Calculated properties

Pd2CaSrP2 (space group Pmm2) was studied in r2SCAN, where its mean Sr–neighbor distance (10 nearest neighbors) equals 3.216 Å.